Ba2ZrSe4 (No. 139) by r2SCAN+rVV10 => volume of the unit cell (Z = 2) 437.4 Å³, volume per atom 31.24 Å³
D022 TiAl3 (I4/mmm) by DFT-r2SCAN => conventional cell volume 125.2 Å³, number of formula units Z 2, volume per atom 15.64 Å³